First-principles data

According to DFT-PBEsol, AlCo2Ta2 in #127 has a D(E) averaged from about 0.2 eV below to about 0.2 eV above EF of 0.613 states/eV per atom.